Within r2SCAN with HSE06 band edges, GaN(0001) contacted by PdCoO2 (remark: this method failed its lab check) is found to have an electron barrier of 0.75 eV and a hole barrier of 2.40 eV.